Simulation summary

orthorhombic Sr2BiVO6 (Cmc2_1); r2SCAN (remark: signs depend on the cell's orientation); piezoelectric strain constant d15 -1.9 pC/N; piezoelectric strain constant d24 -6.1 pC/N; piezoelectric strain constant d31 0.1 pC/N; piezoelectric strain constant d32 4.5 pC/N; piezoelectric strain constant d33 0.1 pC/N